With r2SCAN, we obtain for V₂AlN (P6₃/mmc) a total magnetic moment of 0.00 μB/formula unit.

With r²SCAN+rVV10, we obtain for Ag₂GeSeS₂ (Cmc2₁) a total spin moment of 0.00 μB per formula unit.

Calculations on VFe₃Co₄ (Im-3m) with r2SCAN yield a net moment of 16.22 μB/formula unit.

Calculations on Na₃ZrN₂ (P-3m1) with r2SCAN (remark: the magnetic order is undecided) yield a total spin moment of 0.09 μB per formula unit.

With r²SCAN+U, we obtain for La2CoSnO6 (P21/c) a total spin moment of 0.00 μB/formula unit.

With r2SCAN, we obtain for Ti₂VBC₂ (Cmcm) a net moment per formula unit of 0.00 μB.

Calculations on MnRhCoSi (F-43m) with WC yield a magnetic moment of 4.99 μB per formula unit.

With r²SCAN+rVV10, we obtain for AgGaSi₂P₄ (Pc) a total magnetic moment of 0.00 μB per formula unit.